Calculated properties

Crystal  Symmetry  Method  Result
C19H14FN3O3  P-1  r2SCAN+rVV10  energy above the convex hull 360 meV per atom; atomization energy per atom 5.16 eV per atom; density ρ 1.47 g cm⁻³
RbMg4BiSb2  P4/mmm  r2SCAN+rVV10  energy above the convex hull 19 meV per atom; atomization energy per atom 2.57 eV per atom; density ρ 4.20 g cm⁻³; E_form (SOC) -0.534 eV per atom
Ni5O8  Imm2  r2SCAN+U  energy above the convex hull 114 meV per atom; density ρ 5.34 g cm⁻³
Cs2NaInP2  Ibam  r2SCAN+rVV10  energy above the convex hull 0.0 meV per atom; atomization energy per atom 2.69 eV per atom; density ρ 4.21 g cm⁻³